compound	symmetry	case	functional	result
ruthenium molybdenum selenide RuMo$_{2}$Se$_{4}$	P$\bar{1}$	mobile electrons	HSE06 with spin–orbit coupling	thermopower at 300 K for a doping level of 1e+18 cm⁻³ -480 μV/K; thermopower at 300 K for a doping level of 1e+19 cm⁻³ -288 μV/K; thermopower at 300 K for a doping level of 1e+20 cm⁻³ -131 μV/K; thermopower at 300 K for a doping level of 1e+21 cm⁻³ -56 μV/K
yttrium nickel boride Y$_{3}$NiB$_{7}$	Cmcm	-	r2SCAN	PDOS(E$_{F}$) of yttrium 4d orbitals per eV per atom of Y 0.52; PDOS(E$_{F}$) of nickel 3d orbitals per eV per atom of Ni 0.72; PDOS(E$_{F}$) of boron 2p orbitals per eV per atom of B 0.18
Y$_{2}$AuIn intermetallic	Amm2	-	r2SCAN	bare Drude plasma energy 3.46 eV; smallest eigenvalue of the unscreened plasma frequency tensor 2.03 eV; ħω of the lowest plasmon 12.25 eV; Q$_{LSP}$ (−ε′/ε″) at 633 nm 0.41; absorptance averaged over the solar spectrum in the opaque limit 44 %; fraction of daylight transmitted by a 10-nm-thick film 38 %
europium rhodium silicide EuRh$_{2}$Si$_{2}$	I4/mmm	-	r2SCAN	stiffness matrix element C$_{11}$ 245 GPa; stiffness matrix element C$_{12}$ 105 GPa; stiffness matrix element C$_{13}$ 67.6 GPa; stiffness matrix element C$_{33}$ 168 GPa; stiffness matrix element C$_{44}$ 91.1 GPa; stiffness matrix element C$_{66}$ 124 GPa